Computed values

1. CaCdSi2O6 [P-1]: r2SCAN volume of the unit cell (30 atoms) 388.8 Å³
2. BaMgAu2Sn [F222]: HSE06 volume of the unit cell 514.8 Å³, number of atoms in the cell 20
3. Pu<sub>3</sub>O<sub>8</sub> [Cmc2<sub>1</sub>]: r²SCAN+U volume of the unit cell (Z = 4) 674.1 Å³, volume per atom 15.32 Å³
4. MnKS<sub>2</sub> [Pnma]: r2SCAN volume of the unit cell (Z = 4) 369.4 Å³
5. barium monosilicide (BaSi) [Cmcm]: r2SCAN volume of the unit cell (Z = 4) 252.9 Å³
6. C16H18OS [P-1]: r²SCAN+rVV10 volume of the unit cell 647.3 Å³, number of formula units Z 2
7. CoPtSi2 [Pmm2]: PBE volume of the unit cell 52.35 Å³, number of formula units Z 1, volume per atom 13.09 Å³
8. Nb<sub>5</sub>ZrN<sub>6</sub> [C2/m]: PBE volume of the unit cell (24 atoms) 264.7 Å³
9. Na<sub>5</sub>KP<sub>2</sub> [Immm]: r²SCAN+rVV10 volume of the unit cell (16 atoms) 457.4 Å³
10. PbMg2ZnSe4 [Pm]: PBEsol volume of the unit cell 213.0 Å³, number of formula units Z 1
11. manganese(II) metavanadate (MnV<sub>2</sub>O<sub>6</sub>) [P4<sub>2</sub>/mnm]: r²SCAN+U volume of the unit cell (Z = 2) 173.9 Å³
12. RbH<sub>2</sub>PO<sub>3</sub>S [Cm]: HSE06 volume of the unit cell 252.1 Å³, number of formula units Z 2, volume per atom 15.76 Å³